Computed values

Compound, Symmetry, Functional, Result
V4SnC2Se, No. 187, SevenNet-l3i5 (machine-learned potential), unit-cell volume 104.5 Å³; number of atoms in the cell 8
Li3Mn2PuSe6, No. 12, DFT (r2SCAN), unit-cell volume (24 atoms) 498.2 Å³; volume per atom 20.76 Å³
Lu7Ir5Te8, Amm2, DFT (r2SCAN), volume of the conventional unit cell (Z = 2) 1028 Å³
Ge2N2O, I4/mmm, DFT (r2SCAN), volume of the unit cell 131.7 Å³; number of formula units Z 2; volume per atom 13.17 Å³
CsRbK4Te2H2, No. 139, AM05, cell volume 660.7 Å³; number of formula units Z 2
Ti5Si2O, Cmcm, DFT (r2SCAN), cell volume (64 atoms) 896.6 Å³; volume per atom 14.01 Å³
InGa6P7, No. 146, MACE-MPA-0+D3(BJ) (machine-learned potential), "volume of the unit cell (hexagonal axes, 42 atoms) 882.4 Å³; volume per atom 21.01 Å³"
Sn3SiO8, C2/m, CHGNet 0.3.0 (machine-learned potential), unit-cell volume 271.8 Å³; number of atoms in the cell 24
TiSi, No. 65, DFT (r2SCAN), unit cell volume 57.48 Å³; number of atoms in the cell 4
ordered Hg0.75Cd0.25Se, No. 160, PET-OMat-S (machine-learned potential), "volume of the conventional unit cell (hexagonal axes, 24 atoms) 734.2 Å³"
Sr2Cu3O5, No. 71, DFT-PBEsol, unit cell volume 245.0 Å³; number of atoms in the cell 20
zinc blende TiC, No. 216, DFT (r2SCAN), unit cell volume 105.1 Å³; number of atoms in the cell 8